Calculated properties

1. TiV2O7 (C2), interstitial He: r2SCAN He–host binding energy for a single guest atom -0.31 eV, effective volume of one added helium atom 4.3 Å3, net cell magnetic moment change ΔM for one added He atom 0.00 μB